Calculated properties

r2SCAN gives La11Au4In9 in No. 65 a states at the Fermi level per eV per atom of its element (La 5d) of 0.88, a states at the Fermi level per eV per atom of its element (La 4f) of 0.11, a states at the Fermi level per eV per atom of its element (Au 5d) of 0.069, a states at the Fermi level per eV per atom of its element (In 5s) of 0.035 and a states at the Fermi level per eV per atom of its element (In 5p) of 0.38.
r2SCAN gives Fe3Al3Si in No. 166 a bulk modulus of 181 GPa.
r2SCAN gives V4W5Mo4 in No. 12 a plasma frequency of 6.13 eV, a rms Fermi velocity of 6.84 ×10⁵ m/s, a resistivity times mean free path of 9.52 ×10⁻¹⁶ Ω m², a lowest plasma frequency of 5.95 eV, a highest plasma frequency of 6.29 eV and a resistivity times mean free path along best axis of 8.96 ×10⁻¹⁶ Ω m².
r2SCAN, from the optical spectrum predicts that Mo5As4 in No. 87 has a plasma energy of the free electrons of 3.35 eV.